According to r²SCAN+D3(BJ), ZrSHBr in R3m has a unit cell volume (hexagonal axes, Z = 3) of 215.5 Å³.

According to r2SCAN, Ni$_{4}$ZnO$_{8}$ in R$\bar{3}$m has a unit-cell volume (hexagonal axes) of 409.2 Å³ and a number of atoms in the cell of 39.

At the PBEsol level, Ni$_{3}$Fe in I4/mmm shows a conventional cell volume (Z = 2) of 84.63 Å³.

According to PBEsol, wurtzite InN in P6$_{3}$mc has a unit-cell volume of 62.10 Å³ and a number of formula units Z of 2.

According to PBEsol, Ca$_{2}$ScAgTe$_{4}$ in P2/m has a cell volume (8 atoms) of 225.8 Å³ and a volume per atom of 28.23 Å³.

According to PBEsol, SrHfGe$_{2}$O$_{6}$ in F$\bar{4}$3m has a cell volume V of 480.3 Å³ and a number of formula units Z of 4.

At the PET-OMAD-S (machine-learned potential) level, Mg$_{3}$RuPd$_{2}$Pb$_{3}$ in P$\bar{6}$2m shows a unit cell volume (Z = 1) of 174.4 Å³ and a volume per atom of 19.38 Å³.

According to HSE06, Ti$_{3}$Pt$_{2}$NiGe$_{3}$ in P3m1 has a volume of the unit cell (Z = 1) of 148.7 Å³.

According to r2SCAN, HfVZn in P4/nmm has a volume of the unit cell of 99.76 Å³ and a number of atoms in the cell of 6.

According to MS-PBEl, Zr5Li in P4/mmm has a cell volume V of 134.7 Å³ and a number of formula units Z of 1.

According to SCAN0, InAl$_{2}$NAs$_{2}$ in P3m1 has a cell volume of 117.6 Å³ and a number of formula units Z of 1.

According to PET-OMAD-S (machine-learned potential), Pb2SnTiO6 in P4mm has a unit cell volume of 131.4 Å³ and a number of atoms in the cell of 10.

At the MS-B86bl level, Ta$_{7}$Co in Im$\bar{3}$m shows a conventional cell volume of 268.6 Å³, a number of atoms in the cell of 16 and a volume per atom of 16.79 Å³.

At the AM05 level, Ba$_{2}$Sr$_{2}$Pd in P4/mmm shows a unit-cell volume (5 atoms) of 219.9 Å³.

According to LDA, rock salt InP in Fm$\bar{3}$m has a volume of the unit cell (Z = 4) of 160.6 Å³.

According to PET-MAD-S 1.6 (machine-learned potential), NiCu4 in C2/m has a unit cell volume of 112.0 Å³ and a number of atoms in the cell of 10.

At the r2SCAN level, Mg$_{3}$Sc$_{2}$Fe in P4/mmm shows a conventional cell volume (Z = 1) of 121.6 Å³.

According to r2SCAN, YZrIn$_{2}$ in Cmmm has a unit cell volume of 191.8 Å³ and a number of atoms in the cell of 8.

At the r2SCAN level, W$_{4}$Cr in I4/mmm shows a cell volume V of 150.7 Å³ and a number of atoms in the cell of 10.

According to r2SCAN, MgIn$_{2}$Se$_{2}$Te$_{2}$ in C2 has a unit cell volume of 456.3 Å³, a number of formula units Z of 2 and a volume per atom of 32.60 Å³.

According to r2SCAN, NaScAs$_{2}$O$_{7}$ in C2 has a conventional cell volume of 289.0 Å³ and a number of formula units Z of 2.

According to MACE-MPA-0 (machine-learned potential), phenacite-type Ge$_{3}$N$_{4}$ has a cell volume V (14 atoms) of 177.3 Å³.

According to r2SCAN, ZnInPS in Cm has a unit cell volume (Z = 2) of 183.3 Å³.

At the r²SCAN+rVV10 level, GeO$_{2}$ in Pnma shows a volume of the unit cell (12 atoms) of 119.6 Å³.